DFT results

DFT-PBEsol gives VCrC (space group P3m1) a lowest optical phonon frequency at Γ (imaginary shown as negative) of 264.8 cm^-1.
PBEsol+U gives orthorhombic copper germanate (space group Pmma) a largest ω_LO among the polar modes of 833 cm^-1.
DFT (r2SCAN) predicts that NaGaSi₂O₆ clinopyroxene has an average second-order on-site IFC of Na atoms of 64 N/m, an average second-order on-site IFC of Ga atoms of 277 N/m, an average second-order on-site IFC of Si atoms of 743 N/m and an average second-order on-site IFC of O atoms of 341 N/m.
r2SCAN+rVV10 gives rock-salt SnTe (space group Fm-3m) an ε_2 at 3 eV excluding the intraband (Drude) term of 14 and an ε_2 at 5 eV excluding the intraband (Drude) term of 1.9.